Computed values

Formula & Symmetry & Functional & Result \\
\hline
NbSe2 & Pa-3 & HSE06+D3(BJ) & mean density of states in a window of roughly ±0.4 eV centred on EF 0.644 states/eV per atom; Voigt–Reuss–Hill shear modulus 37.05 GPa; Hill-averaged Young's modulus 100.8 GPa; energy difference ΔE with respect to the octahedral 1T phase 456.2 meV atom⁻¹; isotropic Poisson ratio (VRH) 0.361; longitudinal wave speed cL in a polycrystal 5.016 km s⁻¹ \\
soda niter (NaNO3) & - & HSE & calculated Eg^dir 5.45 eV; calculated band gap including spin-orbit coupling 5.16 eV \\